Simulation summary

Task: estimate the vdW-DF-C09 result for LiNbRhTl [#216].
Answer: conventional cell volume (16 atoms) 256.1 Å³ and volume per atom 16.01 Å³

Task: estimate the r2SCAN+U result for Hg2Fe3O2F7 [C2/m].
Answer: conventional cell volume 388.9 Å³ and number of formula units Z 2

Q: What does r2SCAN+D4 give for CPNCl2 [P21]?
A: The conventional cell volume (10 atoms) is 238.2 Å³ and the volume per atom is 23.82 Å³.

Q: What does PET-OMat-S (machine-learned potential) give for Au₃Ag₄In₂ [#12]?
A: The conventional cell volume (Z = 2) is 338.2 Å³ and the volume per atom is 18.79 Å³.

Q: What does DFT (r2SCAN) give for CsReCl₆ [#166]?
A: The conventional cell volume (hexagonal axes, 24 atoms) is 744.3 Å³.

Q: What does HSE06+D3(BJ) give for HfWS₃Se [#160]?
A: The conventional cell volume (hexagonal axes, 18 atoms) is 345.7 Å³ and the volume per atom is 19.21 Å³.

Q: What does HSEsol give for Mg12Cd5InSe6S12 [Cm]?
A: The conventional cell volume is 3493 Å³ and the number of atoms in the cell is 144.

Task: estimate the DFT (PBEsol) result for Al6O [R-3m].
Answer: conventional cell volume (hexagonal axes) 900.3 Å³ and number of formula units Z 6

Task: estimate the PET-OMat-S (machine-learned potential) result for WMoPt3Al7 [P312].
Answer: conventional cell volume 184.0 Å³, number of formula units Z 1 and volume per atom 15.33 Å³

Q: What does DFT (PBE) give for HfSiO₄ (hafnium orthosilicate) [#65]?
A: The conventional cell volume is 124.2 Å³ and the number of atoms in the cell is 12.

Task: estimate the DFT (PBEsol) result for AgKIn2O2 [Cm].
Answer: conventional cell volume (Z = 2) 268.3 Å³ and volume per atom 22.36 Å³

Q: What does DFT (PBEsol) give for Mg₃Zn₂O₅ [#12]?
A: The conventional cell volume is 189.9 Å³ and the number of formula units Z is 2.

Task: estimate the r2SCAN+SOC result for Pd₆Cu₂Ge [#12].
Answer: conventional cell volume (Z = 2) 254.9 Å³

Q: What does DFT (r2SCAN) give for CsSnSbBr₆ [#149]?
A: The conventional cell volume is 393.6 Å³ and the number of formula units Z is 1.

Q: What does DFT-LDA give for PbCaVO₄ [#107]?
A: The conventional cell volume is 169.6 Å³, the number of formula units Z is 2 and the volume per atom is 12.11 Å³.

Q: What does DFT (PBEsol) give for In₇P₅As₂ [#160]?
A: The conventional cell volume (hexagonal axes) is 1099 Å³ and the number of formula units Z is 3.

Q: What does r2SCAN+rVV10 give for Pb₂AsI [#166]?
A: The conventional cell volume (hexagonal axes, 12 atoms) is 391.0 Å³ and the volume per atom is 32.58 Å³.

Q: What does DFT (r2SCAN) give for spinel Co2TiO4 [Fd-3m]?
A: The conventional cell volume (Z = 8) is 593.0 Å³ and the volume per atom is 10.59 Å³.

Task: estimate the PET-MAD-S 1.6 (machine-learned potential) result for ordered Sc₀.₇₅In₀.₂₅N [#221].
Answer: conventional cell volume 93.25 Å³, number of atoms in the cell 8 and volume per atom 11.66 Å³

Task: estimate the DFT (r2SCAN) result for KNa₂Bi [#225].
Answer: conventional cell volume (16 atoms) 486.4 Å³ and volume per atom 30.40 Å³

Q: What does r2SCAN+rVV10 give for GdN (gadolinium mononitride) [#225]?
A: The conventional cell volume (8 atoms) is 121.9 Å³.

Task: estimate the DFT (r2SCAN) result for Hf₂TiAl [#51].
Answer: conventional cell volume 154.9 Å³ and number of atoms in the cell 8

Task: estimate the PBE+U result for Eu₅Ru₃Al₂ [#199].
Answer: conventional cell volume (Z = 4) 1019 Å³ and volume per atom 25.48 Å³

Task: estimate the SevenNet-l3i5 (machine-learned potential) result for Ga₅AlN₆ [#8].
Answer: conventional cell volume 277.3 Å³, number of atoms in the cell 24 and volume per atom 11.56 Å³